Simulation summary

## rocksalt KH, interstitial H (H_i), host decomposition products as atomic reservoirs
r2SCAN with HSE06 band edges results
remark: further charges may be stable
defect formation energy of the +1 charge state for EF at the valence band edge: -1.10 eV
defect formation energy of the 0 charge state for EF at the valence band edge: 2.04 eV
defect formation energy of the -1 charge state for EF at the valence band edge: 4.97 eV

## Aurivillius-phase SrBi2Ta2O9 (Cmc21), N on O's site, site 8b at 0.16 0.32 0.48, in the growth that favours it most
r2SCAN with HSE06 band edges results
remark: further charges may be stable
defect formation energy of the +3 charge state for EF at the valence band edge: -2.18 eV
defect formation energy of the +2 charge state for EF at the valence band edge: 0.02 eV
defect formation energy of the +1 charge state for EF at the valence band edge: 2.13 eV
defect formation energy of the 0 charge state for EF at the valence band edge: 3.79 eV
defect formation energy of the -1 charge state for EF at the valence band edge: 5.27 eV

## SI2O6 (C2/c), interstitial H, in equilibrium with the phases into which the crystal would decompose
r2SCAN+rVV10 with HSE06 band edges results
defect formation energy of the +1 charge state for EF at the valence band edge: -0.44 eV
defect formation energy of the 0 charge state for EF at the valence band edge: 1.75 eV
defect formation energy of the -1 charge state for EF at the valence band edge: 3.41 eV

## La2NBr2F (Ibam), Er replacing La (Er_La), under the most favorable growth conditions for the defect
r2SCAN with HSE06 band edges results
defect formation energy of the 0 charge state for EF at the valence band edge: 0.46 eV

## α-AlLi3F6, interstitial Al (Al_i), under the most favorable growth conditions for the defect
r2SCAN with HSE06 band edges results
remark: further charges may be stable
defect formation energy of the +2 charge state for EF at the valence band edge: -8.91 eV
defect formation energy of the +1 charge state for EF at the valence band edge: -1.82 eV
defect formation energy of the 0 charge state for EF at the valence band edge: 6.58 eV

## TaNdSr2O6 (P2_1/c), O vacancy (V_O), Wyck. 4e, frac. coords 0.18 0.04 0.27, defect's lowest-energy growth limit
r2SCAN with HSE06 band edges results
remark: further charges may be stable
defect formation energy of the +2 charge state for EF at the valence band edge: -6.14 eV
defect formation energy of the +1 charge state for EF at the valence band edge: -2.63 eV
defect formation energy of the 0 charge state for EF at the valence band edge: 1.78 eV

## SmNaSe2 (R-3m), Sm antisite on the Na site (Sm_Na), under the most favorable growth conditions for the defect
r2SCAN+rVV10 with HSE06 band edges results
remark: further charges may be stable
defect formation energy of the +2 charge state for EF at the valence band edge: -4.04 eV
defect formation energy of the +1 charge state for EF at the valence band edge: -1.64 eV
defect formation energy of the 0 charge state for EF at the valence band edge: 0.87 eV

## β-Ca2SiO4 (P21/c), interstitial Ca, in the growth that favours it most
r2SCAN with HSE06 band edges results
defect formation energy of the +2 charge state for EF at the valence band edge: -4.01 eV
defect formation energy of the 0 charge state for EF at the valence band edge: 6.62 eV

## Y2C3N6 (C2/m), H at an interstitial site (H_i), under the most favorable growth conditions for the defect
r2SCAN with HSE06 band edges results
defect formation energy of the +1 charge state for EF at the valence band edge: -0.66 eV
defect formation energy of the -1 charge state for EF at the valence band edge: 3.96 eV

## cubic FeSe2, Fe vacancy (V_Fe), under the most favorable growth conditions for the defect
r2SCAN with HSE06 band edges results
remark: further charges may be stable
defect formation energy of the +4 charge state for EF at the valence band edge: -3.45 eV
defect formation energy of the +3 charge state for EF at the valence band edge: -2.65 eV
defect formation energy of the +2 charge state for EF at the valence band edge: -1.60 eV
defect formation energy of the +1 charge state for EF at the valence band edge: -0.43 eV
defect formation energy of the 0 charge state for EF at the valence band edge: 0.90 eV
defect formation energy of the -1 charge state for EF at the valence band edge: 2.34 eV

## MgTe (F-43m), F on Te's site, in the growth that favours it most
r2SCAN+rVV10 with HSE06 band edges results
defect formation energy of the +1 charge state for EF at the valence band edge: -0.04 eV
defect formation energy of the 0 charge state for EF at the valence band edge: 2.29 eV
defect formation energy of the -1 charge state for EF at the valence band edge: 4.68 eV
defect formation energy of the -2 charge state for EF at the valence band edge: 8.33 eV

## Ca4GeN4 (P2_1/c), Li replacing Ca (Li_Ca), Wyck. 4e, frac. coords 0.42 0.24 0.46, defect's lowest-energy growth limit
r2SCAN with HSE06 band edges results
defect formation energy of the +3 charge state for EF at the valence band edge: 0.01 eV
defect formation energy of the +2 charge state for EF at the valence band edge: 0.81 eV
defect formation energy of the +1 charge state for EF at the valence band edge: 1.92 eV
defect formation energy of the 0 charge state for EF at the valence band edge: 1.95 eV
defect formation energy of the -1 charge state for EF at the valence band edge: 2.63 eV

## CdZn4Se5 (R3m), Li on Zn's site, site 3a at 0 0 0.4, in the growth that favours it most
r2SCAN with HSE06 band edges results
defect formation energy of the +1 charge state for EF at the valence band edge: 1.42 eV
defect formation energy of the 0 charge state for EF at the valence band edge: 0.71 eV
defect formation energy of the -1 charge state for EF at the valence band edge: 0.83 eV

## InGa7O12 (P-1), Mg on Ga's site, site 2i at 0.28 0.04 0.04, in the growth that favours it most
r2SCAN with HSE06 band edges results
remark: further charges may be stable
defect formation energy of the +1 charge state for EF at the valence band edge: 2.24 eV
defect formation energy of the 0 charge state for EF at the valence band edge: 1.74 eV
defect formation energy of the -1 charge state for EF at the valence band edge: 3.08 eV

## TaCu2AgSe4 (P-42m), Ta vacancy (V_Ta), under the most favorable growth conditions for the defect
r2SCAN+rVV10 with HSE06 band edges results
defect formation energy of the -2 charge state for EF at the valence band edge: 5.21 eV
defect formation energy of the -3 charge state for EF at the valence band edge: 7.30 eV
defect formation energy of the -4 charge state for EF at the valence band edge: 9.85 eV
defect formation energy of the -5 charge state for EF at the valence band edge: 12.80 eV

## Al2Cu2TeS3 (C2), Cu vacancy (V_Cu), under the most favorable growth conditions for the defect
r2SCAN with HSE06 band edges results
defect formation energy of the 0 charge state for EF at the valence band edge: 1.05 eV
defect formation energy of the -1 charge state for EF at the valence band edge: 1.16 eV

## CuAlSeS (I212121), Cu vacancy, in the growth that favours it most
r2SCAN with HSE06 band edges results
defect formation energy of the 0 charge state for EF at the valence band edge: 0.77 eV
defect formation energy of the -1 charge state for EF at the valence band edge: 0.92 eV

## chalcopyrite SnMgAs2, Al replacing Mg (Al_Mg), under the most favorable growth conditions for the defect
r2SCAN+rVV10 with HSE06 band edges results
defect formation energy of the +1 charge state for EF at the valence band edge: -0.54 eV
defect formation energy of the 0 charge state for EF at the valence band edge: 0.75 eV

## ZnBe3Te4 (P-43m), Li on Be's site, in the growth that favours it most
r2SCAN with HSE06 band edges results
defect formation energy of the 0 charge state for EF at the valence band edge: 1.01 eV
defect formation energy of the -1 charge state for EF at the valence band edge: 1.13 eV

## SrZn2As2O8 (P2_1/c), Zn vacancy (V_Zn), Wyck. 4e, frac. coords 0.43 0.07 0.72, defect's lowest-energy growth limit
r2SCAN with HSE06 band edges results
remark: further charges may be stable
defect formation energy of the +2 charge state for EF at the valence band edge: 1.95 eV
defect formation energy of the +1 charge state for EF at the valence band edge: 3.33 eV
defect formation energy of the 0 charge state for EF at the valence band edge: 4.30 eV
defect formation energy of the -1 charge state for EF at the valence band edge: 5.61 eV
defect formation energy of the -2 charge state for EF at the valence band edge: 8.28 eV

## beta-BeO, S replacing O (S_O), under the most favorable growth conditions for the defect
r2SCAN with HSE06 band edges results
defect formation energy of the +4 charge state for EF at the valence band edge: -0.37 eV
defect formation energy of the +3 charge state for EF at the valence band edge: -0.41 eV
defect formation energy of the +2 charge state for EF at the valence band edge: 0.64 eV
defect formation energy of the +1 charge state for EF at the valence band edge: 1.31 eV
defect formation energy of the 0 charge state for EF at the valence band edge: 3.14 eV

## matlockite-type SrClF, interstitial Cl (Cl_i), under the most favorable growth conditions for the defect
r2SCAN with HSE06 band edges results
remark: further charges may be stable
defect formation energy of the +1 charge state for EF at the valence band edge: 1.38 eV
defect formation energy of the 0 charge state for EF at the valence band edge: 4.03 eV
defect formation energy of the -1 charge state for EF at the valence band edge: 6.50 eV

## AgCuCdSiSe4 (I-4), Cu vacancy, in the growth that favours it most
r2SCAN with HSE06 band edges results
defect formation energy of the 0 charge state for EF at the valence band edge: 0.80 eV
defect formation energy of the -1 charge state for EF at the valence band edge: 0.87 eV

## ZnCd3Se4 (P-43m), H at an interstitial site (H_i), under the most favorable growth conditions for the defect
r2SCAN+rVV10 with HSE06 band edges results
defect formation energy of the +1 charge state for EF at the valence band edge: 0.66 eV
defect formation energy of the -1 charge state for EF at the valence band edge: 3.71 eV